Simulation summary

[r2SCAN + SOC] Mg2Cd2Te3Se (space group C2, monoclinic), holes: maximum power factor divided by relaxation time at 300 K = 7.2 ×10¹⁰ W/(m K² s), maximum power factor divided by relaxation time at 600 K = 22 ×10¹⁰ W/(m K² s), maximum power factor divided by relaxation time at 900 K = 35 ×10¹⁰ W/(m K² s)
[HSE06 + SOC] Sr2As6O11 (space group P1), electrons: maximum power factor divided by relaxation time at 300 K = 7.3 ×10¹⁰ W/(m K² s), maximum power factor divided by relaxation time at 600 K = 12 ×10¹⁰ W/(m K² s), maximum power factor divided by relaxation time at 900 K = 14 ×10¹⁰ W/(m K² s)
[r2SCAN + SOC] Dy2O2Te (space group I4/mmm), holes: maximum power factor divided by relaxation time at 300 K = 37 ×10¹⁰ W/(m K² s), maximum power factor divided by relaxation time at 600 K = 81 ×10¹⁰ W/(m K² s), maximum power factor divided by relaxation time at 900 K = 120 ×10¹⁰ W/(m K² s)
[r2SCAN + SOC] rock-salt ScAs (space group Fm-3m, cubic), holes (remark: The undoped crystal's own electrons and holes change the coefficient by 10 μV/K or more up to 10²¹ per cm³ at 300 K, up to 10²¹ at 600 K and up to 10²¹ at 900 K, and the second set's often at heavier doping and lower temperature too. Those values, of which some even have their sign reversed, hang on the overlap, and on giving electrons and holes the same relaxation time. r2SCAN can close a real gap. HSE06 gives these bands no gap): maximum power factor divided by relaxation time at 600 K = 0.0021 ×10¹⁰ W/(m K² s), maximum power factor divided by relaxation time at 900 K = 0.050 ×10¹⁰ W/(m K² s)
[r2SCAN + SOC] MgCdTe2 (space group P3m1, trigonal), conduction-band electrons: maximum power factor divided by relaxation time at 300 K = 14 ×10¹⁰ W/(m K² s), maximum power factor divided by relaxation time at 600 K = 35 ×10¹⁰ W/(m K² s), maximum power factor divided by relaxation time at 900 K = 60 ×10¹⁰ W/(m K² s)
[HSE06 + SOC] Ag2ZnSnTeS3 (space group Cm, monoclinic), conduction-band electrons: maximum power factor divided by relaxation time at 300 K = 1.9 ×10¹⁰ W/(m K² s), maximum power factor divided by relaxation time at 600 K = 7.8 ×10¹⁰ W/(m K² s), maximum power factor divided by relaxation time at 900 K = 17 ×10¹⁰ W/(m K² s)
[r2SCAN + SOC] CuRhS2 (space group R-3m, rhombohedral), conduction-band electrons (remark: The undoped crystal's own electrons and holes change the coefficient by 10 μV/K or more up to 10¹⁹ per cm³ at 900 K, and the second set's often at heavier doping and lower temperature too. Those values hang on the gap, and on giving electrons and holes the same relaxation time. r2SCAN usually makes a gap too narrow. HSE06 gives these bands a gap of 1.65 eV): maximum power factor divided by relaxation time at 300 K = 16 ×10¹⁰ W/(m K² s), maximum power factor divided by relaxation time at 600 K = 47 ×10¹⁰ W/(m K² s), maximum power factor divided by relaxation time at 900 K = 96 ×10¹⁰ W/(m K² s)
[r2SCAN + SOC] L21 Fe2NbAl, holes (remark: The undoped crystal's own electrons and holes change the coefficient by 10 μV/K or more up to 10¹⁸ per cm³ at 600 K and up to 10²⁰ at 900 K, and the second set's often at heavier doping and lower temperature too. Those values hang on the gap, and on giving electrons and holes the same relaxation time): maximum power factor divided by relaxation time at 300 K = 19 ×10¹⁰ W/(m K² s), maximum power factor divided by relaxation time at 600 K = 63 ×10¹⁰ W/(m K² s), maximum power factor divided by relaxation time at 900 K = 110 ×10¹⁰ W/(m K² s)
[r2SCAN + SOC] Cd4ZnSe5 (space group R3m, rhombohedral), holes (remark: The undoped crystal's own electrons and holes change the coefficient by 10 μV/K or more up to 10¹⁸ per cm³ at 900 K, and the second set's often at heavier doping and lower temperature too. Those values hang on the gap, and on giving electrons and holes the same relaxation time. r2SCAN usually makes a gap too narrow. HSE06 gives these bands a gap of 1.45 eV): peak thermoelectric power factor per relaxation time at 300 K for a thermopower magnitude of 100 μV/K or more = 4.1 ×10¹⁰ W/(m K² s), peak thermoelectric power factor per relaxation time at 600 K for a thermopower magnitude of 100 μV/K or more = 17 ×10¹⁰ W/(m K² s)
[HSE06 + SOC] Mg3Ta2O8 (space group C2/c, monoclinic), holes: maximum power factor divided by relaxation time at 300 K = 12 ×10¹⁰ W/(m K² s), maximum power factor divided by relaxation time at 600 K = 19 ×10¹⁰ W/(m K² s), maximum power factor divided by relaxation time at 900 K = 20 ×10¹⁰ W/(m K² s)
[HSE06 + SOC] Li16Ta2ON8 (space group R-3, rhombohedral), holes: maximum power factor divided by relaxation time at 300 K = 17 ×10¹⁰ W/(m K² s), maximum power factor divided by relaxation time at 600 K = 19 ×10¹⁰ W/(m K² s), maximum power factor divided by relaxation time at 900 K = 18 ×10¹⁰ W/(m K² s)
[r2SCAN + SOC] SnSiSe4 (space group P-42c, tetragonal), holes (remark: The undoped crystal's own electrons and holes change the coefficient by 10 μV/K or more up to 10¹⁸ per cm³ at 600 K and up to 10¹⁹ at 900 K, and the second set's often at heavier doping and lower temperature too. Those values, of which some even have their sign reversed, hang on the gap, and on giving electrons and holes the same relaxation time. r2SCAN usually makes a gap too narrow. HSE06 gives these bands a gap of 1.22 eV): maximum power factor divided by relaxation time at 300 K = 14 ×10¹⁰ W/(m K² s), maximum power factor divided by relaxation time at 600 K = 21 ×10¹⁰ W/(m K² s), maximum power factor divided by relaxation time at 900 K = 24 ×10¹⁰ W/(m K² s)
[r2SCAN + SOC] SrAgScS3 (space group P21/m), holes (remark: The undoped crystal's own electrons and holes change the coefficient by 10 μV/K or more up to 10¹⁸ per cm³ at 900 K, and the second set's often at heavier doping and lower temperature too. Those values hang on the gap, and on giving electrons and holes the same relaxation time. r2SCAN usually makes a gap too narrow. HSE06 gives these bands a gap of 1.61 eV): maximum power factor divided by relaxation time at 300 K = 6.9 ×10¹⁰ W/(m K² s), maximum power factor divided by relaxation time at 600 K = 14 ×10¹⁰ W/(m K² s), maximum power factor divided by relaxation time at 900 K = 19 ×10¹⁰ W/(m K² s)
[r2SCAN + SOC] KMg(NH)(NH2) (space group Pnma, orthorhombic), holes: maximum power factor divided by relaxation time at 300 K = 18 ×10¹⁰ W/(m K² s), maximum power factor divided by relaxation time at 600 K = 23 ×10¹⁰ W/(m K² s), maximum power factor divided by relaxation time at 900 K = 25 ×10¹⁰ W/(m K² s)
[r2SCAN + SOC] BiRhTeO6 (space group P-31c, trigonal), holes (remark: The undoped crystal's own electrons and holes change the coefficient by 10 μV/K or more up to 10¹⁸ per cm³ at 900 K, and the second set's often at heavier doping and lower temperature too. Those values hang on the gap, and on giving electrons and holes the same relaxation time. r2SCAN usually makes a gap too narrow. HSE06 gives these bands a gap of 2.36 eV): maximum power factor divided by relaxation time at 300 K = 11 ×10¹⁰ W/(m K² s), maximum power factor divided by relaxation time at 600 K = 18 ×10¹⁰ W/(m K² s), maximum power factor divided by relaxation time at 900 K = 22 ×10¹⁰ W/(m K² s)
[r2SCAN + SOC] chalcopyrite CdSiAs2 (space group I-42d), electrons: peak thermoelectric power factor per relaxation time at 300 K for a thermopower magnitude of 100 μV/K or more = 1.1 ×10¹⁰ W/(m K² s)
[r2SCAN + SOC] CuI (space group P-3m1, trigonal), holes: maximum power factor divided by relaxation time at 300 K = 3.8 ×10¹⁰ W/(m K² s), maximum power factor divided by relaxation time at 600 K = 16 ×10¹⁰ W/(m K² s), maximum power factor divided by relaxation time at 900 K = 31 ×10¹⁰ W/(m K² s)
[r2SCAN + SOC] Ag2GeTe3 (space group Cc, monoclinic), holes (remark: The undoped crystal's own electrons and holes change the coefficient by 10 μV/K or more up to 10¹⁹ per cm³ at 300 K, up to 10¹⁹ at 600 K and up to 10²⁰ at 900 K, and the second set's often at heavier doping and lower temperature too. Those values, of which some even have their sign reversed, hang on the gap, and on giving electrons and holes the same relaxation time. r2SCAN usually makes a gap too narrow. HSE06 gives these bands a gap of 0.27 eV): maximum power factor divided by relaxation time at 300 K = 5.8 ×10¹⁰ W/(m K² s), maximum power factor divided by relaxation time at 600 K = 18 ×10¹⁰ W/(m K² s), maximum power factor divided by relaxation time at 900 K = 26 ×10¹⁰ W/(m K² s)
[HSE06 + SOC] La3Ga4Cl (space group I4/mcm, tetragonal), holes: maximum power factor divided by relaxation time at 900 K = 0.012 ×10¹⁰ W/(m K² s)
[HSE06 + SOC] PbZrS3 (space group Pnma, orthorhombic), conduction-band electrons: maximum power factor divided by relaxation time at 300 K = 18 ×10¹⁰ W/(m K² s), maximum power factor divided by relaxation time at 600 K = 35 ×10¹⁰ W/(m K² s), maximum power factor divided by relaxation time at 900 K = 46 ×10¹⁰ W/(m K² s)
[HSE06 + SOC] insizwaite (PtBi2), holes: maximum power factor divided by relaxation time at 300 K = 6.9 ×10¹⁰ W/(m K² s), maximum power factor divided by relaxation time at 600 K = 13 ×10¹⁰ W/(m K² s), maximum power factor divided by relaxation time at 900 K = 11 ×10¹⁰ W/(m K² s)
[HSE06 + SOC] Cu2MoTe4 (space group I-42m, tetragonal), holes: maximum power factor divided by relaxation time at 300 K = 5.6 ×10¹⁰ W/(m K² s), maximum power factor divided by relaxation time at 600 K = 17 ×10¹⁰ W/(m K² s), maximum power factor divided by relaxation time at 900 K = 32 ×10¹⁰ W/(m K² s)
[r2SCAN + SOC] Y2SnTe4 (space group C2/m, monoclinic), holes (remark: The undoped crystal's own electrons and holes change the coefficient by 10 μV/K or more up to 10¹⁸ per cm³ at 600 K and up to 10¹⁹ at 900 K, and the second set's often at heavier doping and lower temperature too. Those values, of which some even have their sign reversed, hang on the gap, and on giving electrons and holes the same relaxation time. r2SCAN usually makes a gap too narrow. HSE06 gives these bands a gap of 0.77 eV): maximum power factor divided by relaxation time at 300 K = 4.0 ×10¹⁰ W/(m K² s), maximum power factor divided by relaxation time at 600 K = 14 ×10¹⁰ W/(m K² s), maximum power factor divided by relaxation time at 900 K = 25 ×10¹⁰ W/(m K² s)
[r2SCAN + SOC] Ag2MgGeSe4 (space group I-4, tetragonal), conduction-band electrons: peak thermoelectric power factor per relaxation time at 300 K for a thermopower magnitude of 100 μV/K or more = 1.4 ×10¹⁰ W/(m K² s), peak thermoelectric power factor per relaxation time at 600 K for a thermopower magnitude of 100 μV/K or more = 4.0 ×10¹⁰ W/(m K² s), peak thermoelectric power factor per relaxation time at 900 K for a thermopower magnitude of 100 μV/K or more = 17 ×10¹⁰ W/(m K² s)
[r2SCAN + SOC] Ti3SnO7 (space group P21/m, monoclinic), conduction-band electrons: maximum power factor divided by relaxation time at 300 K = 10 ×10¹⁰ W/(m K² s), maximum power factor divided by relaxation time at 600 K = 20 ×10¹⁰ W/(m K² s), maximum power factor divided by relaxation time at 900 K = 23 ×10¹⁰ W/(m K² s)
[r2SCAN + SOC] Ba3Ag2S4 (space group C2/m, monoclinic), conduction-band electrons: peak thermoelectric power factor per relaxation time at 300 K for a thermopower magnitude of 100 μV/K or more = 6.9 ×10¹⁰ W/(m K² s)
[r2SCAN + SOC] MgGeF6 (space group Fm-3m, cubic), holes: maximum power factor divided by relaxation time at 300 K = 36 ×10¹⁰ W/(m K² s), maximum power factor divided by relaxation time at 600 K = 50 ×10¹⁰ W/(m K² s), maximum power factor divided by relaxation time at 900 K = 53 ×10¹⁰ W/(m K² s)
[r2SCAN + SOC] BeGeAsP (space group I212121), holes (remark: The undoped crystal's own electrons and holes change the coefficient by 10 μV/K or more up to 10¹⁸ per cm³ at 900 K, and the second set's often at heavier doping and lower temperature too. Those values hang on the gap, and on giving electrons and holes the same relaxation time. r2SCAN usually makes a gap too narrow. HSE06 gives these bands a gap of 1.32 eV): maximum power factor divided by relaxation time at 300 K = 10 ×10¹⁰ W/(m K² s), maximum power factor divided by relaxation time at 600 K = 34 ×10¹⁰ W/(m K² s), maximum power factor divided by relaxation time at 900 K = 66 ×10¹⁰ W/(m K² s)
[HSE06 + SOC] Cs2LiPO4 (space group Cmc21, orthorhombic), conduction-band electrons: maximum power factor divided by relaxation time at 300 K = 2.8 ×10¹⁰ W/(m K² s), maximum power factor divided by relaxation time at 600 K = 7.5 ×10¹⁰ W/(m K² s), maximum power factor divided by relaxation time at 900 K = 13 ×10¹⁰ W/(m K² s)
[r2SCAN + SOC] Ba2SrCaSb2O (space group Immm, orthorhombic), holes (remark: The undoped crystal's own electrons and holes change the coefficient by 10 μV/K or more up to 10¹⁹ per cm³ at 900 K, and the second set's often at heavier doping and lower temperature too. Those values hang on the gap, and on giving electrons and holes the same relaxation time. r2SCAN usually makes a gap too narrow. HSE06 gives these bands a gap of 0.76 eV): maximum power factor divided by relaxation time at 300 K = 4.5 ×10¹⁰ W/(m K² s), maximum power factor divided by relaxation time at 600 K = 9.8 ×10¹⁰ W/(m K² s), maximum power factor divided by relaxation time at 900 K = 14 ×10¹⁰ W/(m K² s)
[HSE06 + SOC] Ba3SrSb2O9 (space group P-1), holes (remark: The holes are so heavy that they may hop rather than move in bands, which the calculation assumes): maximum power factor divided by relaxation time at 300 K = 5.7 ×10¹⁰ W/(m K² s)
[r2SCAN + SOC] alpha-NaFeO2-type KBiS2, holes (remark: The undoped crystal's own electrons and holes change the coefficient by 10 μV/K or more up to 10¹⁸ per cm³ at 900 K, and the second set's often at heavier doping and lower temperature too. Those values hang on the gap, and on giving electrons and holes the same relaxation time. r2SCAN usually makes a gap too narrow. HSE06 gives these bands a gap of 1.54 eV): maximum power factor divided by relaxation time at 300 K = 65 ×10¹⁰ W/(m K² s), maximum power factor divided by relaxation time at 600 K = 83 ×10¹⁰ W/(m K² s), maximum power factor divided by relaxation time at 900 K = 85 ×10¹⁰ W/(m K² s)